Computed values

CdMg2Se5Zn2 [Imm2, #44] by r²SCAN+rVV10 -> shear modulus 20 GPa, Young's modulus 55 GPa
Ba2AcIrO6 [C2/m], 193Ir Mössbauer spectrum by r2SCAN -> isomer shift against Ir metal (Ir) -0.02 mm/s